Simulation summary

| Formula | Space group | Theory | Result |
|---|---|---|---|
| rhombohedral LaAlO3 | R-3c | r²SCAN | unit cell volume (hexagonal axes) 327.3 Å³; number of formula units Z 6; volume per atom 10.91 Å³ |
| L12 Ag₃Mg | - | r2SCAN+D3(BJ) | volume of the unit cell (Z = 1) 68.17 Å³ |